Computed values

PBEsol + spin-orbit coupling run on Ag3Sb [Pmm2, orthorhombic] finished: ρ(300 K) = 19.0 μΩ cm; vs measured: Ag3Sb (phase not stated): resistivity = 108 μΩ cm
PBEsol + spin-orbit coupling run on Sc3Zr3IrTe2 [P-62m, hexagonal] finished: phonon energy at which the cumulative resistivity at 77 K reaches 50% of its total = 7.5 meV
DFT (r2SCAN) run on Lu2WO6 [P2/c, monoclinic] finished: formation energy relative to the convex hull = 0.0 meV/atom, cohesion energy = 7.02 eV per atom, mass per unit volume = 9.75 g/cm3, SOC-corrected formation energy = -3.273 eV per atom
r2SCAN+rVV10 run on La2PtO4 [Cmce, orthorhombic] finished: bulk modulus B = 146 GPa